crystal	symmetry	theory	remark	calculated absorption threshold measured from the band-gap energy [eV]	absorption threshold for vertical transitions at α = 10 μm⁻¹ [eV]	589 nm absorption coefficient due to k-conserving transitions [per μm]	ideal solar cell efficiency for a 0.5 μm thick absorber with direct absorption only [%]
CuCoBr4	I-4	r2SCAN+U+rVV10 shifted to the HSE06 gap	-	0.06	2.10	10	23.2
cadmium indium selenide (CdIn₂Se₄)	I4̄2m	r2SCAN+rVV10 shifted to the HSE06 gap	-	0.05	2.99	4.0	26.2
CdYCsTe₃	Cmcm	r2SCAN+rVV10 shifted to the HSE06 gap	-	0.15	2.97	0.00	13.1
KGdHgTe3	Cmcm	r2SCAN+rVV10 shifted to the HSE06 gap	-	0.21	2.49	4.5	24.4
CuDyS₂	Pnma	r2SCAN shifted to the HSE06 gap	4f levels left out	0.31	3.26	0.00	5.3
Cd₂Na₂O₃	P2₁/c	r2SCAN shifted to the HSE06 gap	-	0.03	2.55	5.6	29.7
V2O4(SO4)	Pnma	r2SCAN+rVV10 shifted to the HSE06 gap	-	0.60	3.50	0.00	6.0
PtHgCs₂Cl₆	I4/mmm	r2SCAN+rVV10 shifted to the HSE06 gap	-	0.08	2.53	0.00	12.5
PbGa2O5	Cmcm	r2SCAN shifted to the HSE06 gap	-	0.68	3.43	0.00	4.7
wurtzite zinc polonide	-	r2SCAN+rVV10 shifted to the HSE06 gap	-	0.09	2.46	7.5	15.4
Y₂CSe	R3̄m	r2SCAN shifted to the HSE06 gap	-	0.48	1.19	23	6.1
In₂BiLaSe₄	P2/m	r2SCAN+rVV10 shifted to the HSE06 gap	-	0.76	1.62	35	2.3